{"formula": "SrGeTe2", "sg": "P4/mmm", "xc": "PET-OMAD-S (machine-learned potential)", "formation energy from the elements [eV/atom]": -0.8}
{"formula": "RbAgMgCl4", "sg": "I4mm", "xc": "HSE06", "electron band mass [m₀]": 0.53}
{"formula": "MgCdHgZnTe4", "sg": "Pm", "xc": "PBEsol", "lowest zone-centre optic mode frequency (negative when imaginary) [cm⁻¹]": 26.08}
{"formula": "Ba2CdO2I2", "sg": "C2/m", "xc": "r²SCAN with spin–orbit coupling", "energy separation of the spin-split valence bands [meV]": 0.00, "valence-band linear Rashba/Dresselhaus spin-splitting coefficient [eV Å]": 0.00, "spin splitting of the conduction band [meV]": 0.00, "spin-splitting parameter α of the conduction band [eV Å]": 0.00}
{"formula": "Rb2NaAl3F12", "sg": "P2_1/m", "xc": "r²SCAN shifted to the HSE06 gap", "photon energy at which the direct absorption coefficient reaches 1 μm⁻¹ [eV]": 9.52, "theoretical onset energy in excess of the band gap Eg [eV]": 0.17, "photon energy at which the direct absorption coefficient reaches 10 μm⁻¹ [eV]": 10.62, "linear absorption coefficient (direct transitions, 589 nm) [per μm]": 0.00, "photovoltaic efficiency limit of a 0.5 μm film from direct optical transitions [%]": 0.0}
{"formula": "ScZr2Au3", "sg": "Cmmm", "xc": "r2SCAN", "bulk modulus B [GPa]": 130}
{"formula": "MoWO5", "sg": "I4mm", "xc": "PBEsol", "single-crystal elastic constant C33 [GPa]": 144.3, "single-crystal elastic constant C44 [GPa]": 14.94, "Hill-averaged Poisson ratio": 0.351}
{"formula": "VOF3", "sg": "P2_1/c", "xc": "r²SCAN+rVV10", "elastic constant C44 [GPa]": 19.1, "elastic constant C55 [GPa]": 20.6, "elastic constant C66 [GPa]": 13.1, "elastic constant C15 [GPa]": 1.1, "elastic constant C25 [GPa]": -1.2, "elastic constant C35 [GPa]": -9.7}
{"formula": "YNiB4", "sg": "I4/mmm", "xc": "r2SCAN", "percentage change in lattice constant a for a volume change of 1%": 0.35, "percent change in lattice parameter c per 1% change in volume": 0.30}
{"formula": "tetragonal SrTiO3", "sg": "I4/mcm", "case": "Ta hopping between interstitial positions, net charge +5", "xc": "HSE06", "barrier to long-range migration in three dimensions [eV]": 3.51}
{"formula": "BaLaON", "sg": "R3m", "xc": "r2SCAN", "formation energy from the elements [eV/atom]": -2.1}
{"formula": "R-3 Y6WO12(01-12) on P42/mnm SnO2(100)", "xc": "r²SCAN+rVV10", "interfacial work of separation [J/m2]": 1.30, "minimum distance across the interface d_min [angstrom]": 2.00, "interface dipole barrier [eV]": -0.739}
{"formula": "Heusler Fe2MnSi", "xc": "MS2", "formation energy from the elements [eV/atom]": -0.3}
{"formula": "ZnMnAlS4", "sg": "Imma", "xc": "r2SCAN", "Zn 3d electron count per atom (filled states)": 10, "occupied Zn 3d band center relative to the Fermi level [eV]": -7.35, "Mn 3d electron count per atom (filled states)": 5.2, "occupied Mn 3d band center relative to the Fermi level [eV]": -3.68, "Al 3p electron count per atom (filled states)": 1.7, "S 3p electron count per atom (filled states)": 4.9}
{"formula": "YPdAu2", "sg": "Pmmn", "case": "(100) surface, YPdAu2 termination above YPdAu2", "xc": "r2SCAN", "electron work function [eV]": 4.0}
{"formula": "Zr4InPN2", "sg": "P-6m2", "xc": "r2SCAN", "volume per atom [Å³ per atom]": 16}
{"formula": "TiRu4Al3", "sg": "P4/mmm", "xc": "mBEEF", "remark": "doubtful: it includes the strain energy of another functional's geometry", "formation energy from the elements [eV/atom]": -0.9}
{"formula": "DyFe2SiC", "sg": "Cmcm", "case": "(112) surface, ending in Fe over Si", "xc": "r2SCAN", "electron work function [eV]": 4.0}
{"formula": "Ba2Y2O5", "sg": "Pbam", "xc": "r2SCAN", "largest principal value of the r2SCAN BTE lattice thermal conductivity tensor at room temperature [W/m-K]": 2.55}
{"formula": "MgNi5Ga2", "sg": "I4/mmm", "xc": "r2SCAN", "theoretical band gap [eV]": 0.0}
{"formula": "Pd3Cu2Zn4", "sg": "C2/m", "xc": "r2SCAN", "average Bader charge of Pd [e]": -0.52, "average Bader charge of Cu [e]": 0.06, "average Bader charge of Zn [e]": 0.36}
{"formula": "palmierite-type Ba3Nb2O8", "xc": "r2SCAN", "ρ [g/cm³]": 5.32, "E_compound − E_competing phases [meV/atom]": 24, "cohesion energy [eV/atom]": 6.37}
{"formula": "BaSbO(BO3)", "sg": "Pnma", "case": "O-site N (N_O), position 8d, fractional coordinates 0.21, 0.51, 0.39, growth limit with the lowest E_form for this defect", "xc": "r²SCAN with HSE06 band edges", "defect formation energy at mid-gap [eV]": 2.33}
{"formula": "Y2CuAuAl6", "sg": "P4mm", "xc": "PBEsol with spin–orbit coupling", "intraband plasma frequency Ωp [eV]": 4.0, "rms Fermi velocity [×10⁶ m/s]": 0.66, "spin-summed density of states at the Fermi energy [per eV per atom]": 0.26, "total e–ph coupling constant": 0.25, "transport electron-phonon coupling constant": 0.25, "λtr-weighted median phonon energy [meV]": 14}
{"formula": "Sr2Rh3Ga5", "sg": "Ibam", "xc": "r2SCAN", "ε′(633 nm)": -6.5, "imaginary part of the relative permittivity at 633 nm": 15}
{"formula": "C6H12CuN6O10", "sg": "P-1", "xc": "r²SCAN+U+rVV10", "convex hull distance ΔE_hull [meV/atom]": 308, "ρ [g/cm³]": 2.09}
{"formula": "YMoB4", "sg": "Pbam", "case": "B vacancy (V_B), Wyckoff position 4h (0.21, 0.81, 0.5)", "xc": "r²SCAN with HSE06 band edges", "unpaired electron number in the q = +1 state": 0.00, "unpaired electron number in the q = 0 state": 1}
{"formula": "Mg8RuAu2", "sg": "Immm", "xc": "r2SCAN", "formation energy from the elements [eV/atom]": -0.3}
{"formula": "Ni13Cu3", "sg": "Amm2", "xc": "r²SCAN with spin–orbit coupling", "upper bound on (BH)_max [kJ/m³]": 65, "total spin magnetisation (μ₀M_spin) [T]": 0.57}
{"formula": "K2Rh2SeS3", "sg": "Cm", "xc": "HSE06", "volume per atom [Å³ per atom]": 21}
{"formula": "non-crystalline Hf17.3Ti8.7Zr7.3O66.7", "xc": "r²SCAN with HSE06's shift", "remark": "a learned potential made the glass", "theoretical E_Tauc [eV]": 4.31, "n (λ = 633 nm)": 2.196}
{"formula": "AgCl4F", "sg": "C2/c", "xc": "r²SCAN+rVV10 shifted to the HSE06 gap", "principal refractive index at 589 nm (axis nearly normal to the ab plane)": 1.61, "RI at 589 nm (along b)": 1.95, "refractive index for 589 nm light polarised at an angle of 3° to the a-axis": 2.12}